First-principles data

r²SCAN + SOC run on Zr2CoPt3Si4 in P-4m2 finished: Zr orbital magnetic moment (spin quantization axis along c) = 0.000 Bohr magnetons